Simulation summary

LiCuSe (space group Pnma, orthorhombic) / DFT (r2SCAN) / magnetic moment: 0.00 μB per formula unit
Co4Sb3As9 (space group R3, rhombohedral) / DFT-PBE / total spin moment: 0.00 μB per formula unit
NiCu (space group C2/m) / DFT-PBEsol / magnetic moment: 0.17 μB/formula unit
Y2NH3 (space group P-3m1, trigonal) / r²SCANh / net magnetic moment: 0.00 μB per formula unit
Fe3Al2 (space group Fdd2, orthorhombic) / DFT (r2SCAN) / total spin moment: 7.29 μB/formula unit
Ba2Ca(BO3)2 (space group R-3m, rhombohedral) / DFT (r2SCAN) / total spin moment per formula unit: 0.00 μB
BiMgO2Br (space group P4mm) / r²SCAN+rVV10 / total spin moment per formula unit: 0.00 μB
HfNbO4 (space group P2_12_12, orthorhombic) / DFT (r2SCAN) (remark: the magnetic order is undecided) / magnetic moment: 1.00 μB/formula unit
ThFeSbN (space group P4/nmm, tetragonal) / DFT (r2SCAN) / net magnetic moment: 0.00 μB per formula unit
TlBaBr3 (space group Pnma, orthorhombic) / r²SCAN+rVV10 / total magnetization per formula unit: 0.00 μ_B
CrZr2N3 (space group I4/mmm, tetragonal) / WC (remark: another spin order may be lower) / net magnetic moment: 2.63 μB per formula unit
MoO2Cl2·H2O (space group Pmn2_1, orthorhombic) / r²SCAN+rVV10 / magnetic moment: 0.00 μB/formula unit
GdHBr (space group R-3m, rhombohedral) / r²SCAN+rVV10 / total magnetization per formula unit: 0.00 μ_B
BaCaSb (space group P4/nmm) / r²SCAN+rVV10 / total magnetic moment: 0.98 μB per formula unit
Re3Ru2OsB9 (space group R3m, rhombohedral) / DFT (r2SCAN) / magnetic moment: 0.00 μB/formula unit
CdMnOF2 (space group I2_12_12_1, orthorhombic) / r²SCAN+U / magnetic moment: 0.00 μB/formula unit